formula, symmetry, method, crystal density [g/cm^3], decomposition energy ΔE_d (compound minus competing phases) [meV per atom], E_coh per atom [eV per atom], DOS at the Fermi level [per eV per atom]
orthorhombic LaAgAu, Cmcm, r2SCAN, 10.18, 15, 4.03, 0.64